DFT results

At the r2SCAN+U level, vanadium trioxide [C2/c, No. 15] (remark: the magnetic order is undecided) shows a magnetic moment per formula unit of 0.00 μB.
According to AM05, Co₃Cu [Pm3̄m, No. 221] has a net moment per formula unit of 5.20 μB.
According to r2SCAN+rVV10, SrPbTe₂ [P3̄m1, No. 164] has a total spin moment per formula unit of 0.00 μB.
According to HISS, Gd₃SbO₃ [C2/m, No. 12] (remark: not the ground state) has a magnetic moment per formula unit of 21.0 μB.
According to r²SCAN, Hf₃Ta₂Ir₃ [Cmcm, No. 63] has a magnetic moment of 0.00 μB/formula unit.
At the r²SCAN level, La₂IrCu [P2₁/m, No. 11] shows a total magnetic moment of 0.00 μB/formula unit.
According to r²SCAN, Ta₃B₂S₃ [P3m1, No. 156] has a total magnetic moment of 0.00 μB per formula unit.
According to r²SCAN, CrNi₁₂Ge₃ [P4/mmm, No. 123] has a net magnetic moment of 1.81 μB/formula unit.
According to optB86b-vdW, Ta₂CrCo [I4/mmm, No. 139] (remark: another spin order may be lower) has a magnetic moment per formula unit of 1.06 μB.
According to DFT-LDA, CoNiCu [P3m1, No. 156] (remark: other calculations of this phase find no net moment) has a net magnetic moment of 1.94 μB/formula unit.
According to LDA (VWN), CoPt2Ni2 [I4mm] (remark: another spin order may be lower) has a magnetic moment of 3.62 μB per formula unit.
At the r²SCAN level, Ge₃Te₄S₂ [Fdd2, No. 43] shows a total spin moment per formula unit of 0.00 μB.
At the r2SCAN+rVV10 level, Eu2PO3N [P-1] shows a total spin moment of 14.0 μB/formula unit.
At the r²SCAN level, Nb2Si3As [Cmcm] shows a net magnetic moment of 0.00 μB per formula unit.
According to HSE, VGeO4 [Pmmm] has a magnetic moment of 1.00 μB/formula unit.
According to r2SCANh, Be8Ge8As3P12N [C2] has a magnetic moment per formula unit of 0.00 μB.
According to r²SCAN, Th₃Si₂Se [Immm, No. 71] has a total spin moment of 0.00 μB/formula unit.
At the r²SCAN level, half-Heusler TbPtBi (remark: another spin order may be lower) shows a magnetic moment of 6.00 μB/formula unit.
According to r²SCAN, Ca₅Ag₂Bi [I4/mcm, No. 140] has a net magnetic moment of 0.45 μB/formula unit.
According to r²SCAN, InWO [R3̄m, No. 166] has a magnetic moment of 0.00 μB per formula unit.
According to r²SCAN, Ba2ThGeO6 [P63/mmc] has a magnetic moment of 0.00 μB per formula unit.
According to r²SCAN, Ca₃Be₂As₂S₂ [R3̄m, No. 166] has a total magnetic moment of 0.00 μB per formula unit.
According to HSE, Ag₂HgGeSeS₃ [Cm, No. 8] has a net magnetisation per formula unit of 0.00 Bohr magnetons.
According to r²SCAN, Sr₃Zn₂P₄ [C2/m, No. 12] has a magnetic moment per formula unit of 0.00 μB.
According to r²SCAN, Hf₆Rh₇Al₁₆ [Fm3̄m, No. 225] has a magnetic moment of 0.00 μB/formula unit.
According to GGA-PBEsol, Ca₂RhZnO₆ [C2/m, No. 12] (remark: other calculations of this phase find no net moment) has a magnetic moment per formula unit of 2.61 μB.
At the r2SCAN+rVV10 level, CsRbMn₂H₆ [Fm3̄m, No. 225] shows a net magnetic moment of 0.00 μB per formula unit.
At the rMS-RPBEl level, C15 PuNi₂ (remark: other calculations of this phase find no net moment) shows a net magnetic moment of 5.09 μB/formula unit.
According to r2SCAN+U, CsV₂O₅ [P2₁/c, No. 14] has a net magnetisation per formula unit of 0.00 Bohr magnetons.
According to r²SCAN, Cs8(NO2)(N3)7 [Pmm2] has a net moment of 0.00 μB/formula unit.
At the r2SCAN+rVV10 level, BeBrF [Cmc2₁, No. 36] shows a total spin moment per formula unit of 0.00 μB.
According to HSE, magnesium orthotitanate [Imma, No. 74] has a total magnetic moment per formula unit of 0.00 μB.